Calculated properties

| Crystal | Symmetry | Case | Method | Result |
|---|---|---|---|---|
| hexagonal gallium nitride | - | antisite N on the Ga sublattice (N$_{Ga}$) | DD-RSH-CAM | zero phonon line (electron capture at charge +2) 2.46 eV; mean phonon energy (electron capture at charge +2) 20 meV |
| TmLiCs$_2$Br$_6$ | #225 | - | r2SCAN+rVV10 | volume 32.3 Å³ per atom |
| ThLa$_2$S$_5$ | #62 | - | r²SCAN | electrons per atom (filled shells, S 3p) 4.6; band centre from the valence band top (filled shells, S 3p) -1.97 eV |
| Ir$_5$Mo$_4$Nb | #123 | - | r²SCAN | colour CIELAB (L*) 83; colour CIELAB (a*) -1; colour CIELAB (b*) 0.00; colour CIELAB (C*) 1 |